{"compound": "BaPb2MnCl8", "space_group": "No. 10", "method": "r²SCAN+U+rVV10", "magnetic moment [μB per atom]": 0.00}
{"compound": "Fe5Pt4Pd", "space_group": "P4/mmm", "system": "(110) surface, 7.6 Å film", "method": "HSE06 hybrid DFT", "magnetic moment [μB per atom]": 1.88}
{"compound": "Ca3La2Y2", "space_group": "No. 65", "method": "r2SCAN meta-GGA", "magnetic moment [μB per atom]": 0.04}
{"compound": "Zr2V2C3", "space_group": "No. 12", "method": "GGA-PBEsol", "magnetic moment [μB per atom]": 0.00}